Computed values

Within r²SCAN+rVV10 with HSE06 band edges, K replacing Ba (KBa) in Ba2Sb2Zn [Ibam, No. 72] (optimal growth conditions for forming the defect) is found to have a formation energy with Fermi level at valence band top (charge 0) of 0.51 eV and a formation energy with Fermi level at valence band top (charge -1) of 0.52 eV. Within r²SCAN, Fe12Lu2P7 [P-6, No. 174] is found to have a volume of 12.3 Å³/atom. Within HSE06, AlCrLi4O6 [C2, No. 5] is found to have a theoretical band gap of 1.98 eV. Within r²SCAN+SOC, p-type carriers in cubic cadmium peroxide [Pa-3, No. 205] is found to have a highest power factor over relaxation time (300 K) of 18 ×10¹⁰ W/(m K² s), a highest power factor over relaxation time (600 K) of 60 ×10¹⁰ W/(m K² s) and a highest power factor over relaxation time (900 K) of 99 ×10¹⁰ W/(m K² s). Within r²SCAN, CsNa(NH2)2 [P3221] is found to have an energy above hull of 0.0 meV/atom, a cohesive energy of 3.00 eV/atom and a density of 2.74 g/cm³. Pt6SnY [P4/mmm, No. 123] was studied in r²SCAN, where its reflectance (450 nm) equals 63 %, its reflectance (550 nm) equals 55 %, its reflectance (633 nm) equals 57 % and its reflectance (650 nm) equals 57 %. Within LDA, Ga2Li2MgSr [P-3m1, No. 164] is found to have a density of states within about 0.2 eV of the Fermi level of 0.474 states/eV per atom. GaNiV6 [Pm-3, No. 200] was studied in r²SCAN, where its bulk modulus equals 194 GPa. Al3NbNi4 [R-3m, No. 166] was studied in r²SCAN, where its mean Bader basin volume (Nb) equals 13.2 Å³, its mean Bader basin volume (Ni) equals 16.9 Å³ and its mean Bader basin volume (Al) equals 6.5 Å³. Br8Cs3Rb3V [R-3m, No. 166] was studied in r²SCAN+U+rVV10, where its electron density of states mass equals 0.30 m_e, its effective density of conduction states at 300 K equals 4.1e+18 per cm³, its distance to the next conduction band of its spin equals 0.47 eV, its distance to the conduction bottom of the other spin equals 0.10 eV, its hole mass equals 18 m_e and its hole density of states mass equals 13 m_e. Within HSE06, AcPuO4(OH)2 [P-1] is found to have a theoretical least direct gap of 3.44 eV. Within r²SCAN+rVV10, the 99Ru Mössbauer spectrum of Cl8H2KRu [P-1, No. 2] is found to have an isomer shift against Ru metal (Ru) of -0.15 mm/s, a quadrupole coupling (Ru) of -0.25 mm/s, a field gradient Vzz (Ru) of -3.25 ×10²¹ V/m² and a field gradient's asymmetry (Ru) of 0.66. Zn2TeSe [Cm] was studied in r²SCAN+rVV10 and r²SCAN, where its electron Frohlich coupling equals 0.297, its electron polaron binding equals 8.4 meV, its electron polaron mass equals 0.13 m_e, its hole Frohlich coupling equals 0.577, its hole polaron binding equals 16 meV and its hole polaron mass equals 0.36 m_e. Within r²SCAN, GdOs2Si2 [I4/mmm] is found to have a states at the Fermi level of 0.54 per eV per atom. germanium oxide [Ama2, No. 40] was studied in r²SCAN (remark: signs depend on the cell's orientation), where its piezoelectric strain coefficient (d15) equals -7.7 pC/N, its piezoelectric strain coefficient (d24) equals 12.6 pC/N, its piezoelectric strain coefficient (d31) equals -1.2 pC/N, its piezoelectric strain coefficient (d32) equals 2.8 pC/N and its piezoelectric strain coefficient (d33) equals -1.2 pC/N. InPd3 [Pm-3m, No. 221] ((110) plane strained biaxially by +3.6%) was studied in PET-OMAD-S (machine-learned potential), where its volume equals 16.3 Å³/atom. AsBaBiO5 [P-1, No. 2] was studied in r²SCAN, where its bulk modulus equals 37 GPa. S5Sr2ZnZr [Cmc21, No. 36] was studied in r²SCAN, where its electron Frohlich coupling equals 2.35, its electron polaron binding equals 73 meV, its electron polaron mass equals 1.1 m_e, its hole Frohlich coupling equals 2.54, its hole polaron binding equals 80 meV and its hole polaron mass equals 1.5 m_e. Within r²SCAN+rVV10, Pd(111) on RuO2(110) (rutile structure) is found to have a work of separation of 1.91 J/m², a work of adhesion (at most twice the metal's surface energy) of 1.91 J/m², a contact angle of 89 degrees and a spacing of 1.59 Å. P-3m1 La2O3(0001) on Fm-3m NaBr(110) was studied in r²SCAN+rVV10 with HSE06 band edges, where its valence offset (film less substrate) equals 0.81 eV and its conduction offset (film less substrate) equals 0.75 eV. Within r²SCAN, an interstitial S atom (S_i) in B2V3 [P4/mbm, No. 127] is found to have a change of the cell's net moment with one S atom added of 0.00 μB. Ag2AuY2 [I4/mmm, No. 139] was studied in r²SCAN, where its mean Bader charge (Y) equals 1.70 e, its mean Bader charge (Ag) equals -0.78 e and its mean Bader charge (Au) equals -1.84 e. Within r²SCAN+rVV10 with HSE06 band edges, a Cu vacancy (VCu) in C13H11ClCuN3 [Cmc21, No. 36] (at the chemical potentials of the host's decomposition phases) (remark: further charges may be stable) is found to have a formation energy with Fermi level at valence band top (charge -1) of 1.91 eV. A (001) slab of S4SeZn5 [I-4m2, No. 119] (top layer a half-occupied layer of Zn, then S, Zn, S, Zn and Se, from the bulk band edges) was studied in HSE06, where its surface electron affinity equals 3.03 eV. Within r²SCAN+rVV10 with HSE06 band edges, TaNi3(010) on indium phosphide (110) (remark: this method failed a lab check: a barrier's change between two metals on one substrate) is found to have an electron barrier of 0.44 eV and a hole barrier of 0.94 eV. BaPdRhSb2 [P4/nmm, No. 129] was studied in r²SCAN, where its permittivity at 633 nm (ε1) equals -2.8 and its permittivity at 633 nm (ε2) equals 9.8. HfPt6Sc [R-3m, No. 166] was studied in r²SCAN, where its shear modulus equals 108 GPa and its Young's modulus equals 280 GPa. Within r²SCAN+SOC, electron carriers in cubic perovskite cesium strontium chloride is found to have a Seebeck coefficient at 900 K (doping 1e+18 per cm³) of -526 μV/K, a Seebeck coefficient at 900 K (doping 1e+19 per cm³) of -330 μV/K and a Seebeck coefficient at 900 K (doping 1e+20 per cm³) of -150 μV/K. Within r²SCAN+SOC, electron carriers in B6Ba2O12Zn [P-1, No. 2] is found to have a Seebeck coefficient at 600 K (doping 1e+18 per cm³) of -528 μV/K, a Seebeck coefficient at 600 K (doping 1e+19 per cm³) of -331 μV/K, a Seebeck coefficient at 600 K (doping 1e+20 per cm³) of -149 μV/K and a Seebeck coefficient at 600 K (doping 1e+21 per cm³) of -29 μV/K. CuAlSnSe4 [I-4] was studied in r²SCAN+rVV10 shifted to the HSE06 gap, where its theoretical onset above band gap equals 0.08 eV, its onset of direct absorption at 10 per μm equals 2.23 eV, its direct absorption at 589 nm equals 6.7 per μm and its efficiency of an ideal solar cell 0.5 μm thick by direct absorption equals 28.0 %. Within r²SCAN+D3(BJ), a neutral Se-on-Pt antisite (site 2 of 5) in Pt5S2Se3Te5 [P3m1] (60-atom cell, from the pure elements) is found to have a formation energy of 1.81 eV. Within PBEsol, a (10-10) slab of Cl6CrNaTl2 [P-3m1, No. 164] (6.0-Å-thick slab) is found to have a surface energy of 0.08 J/m2.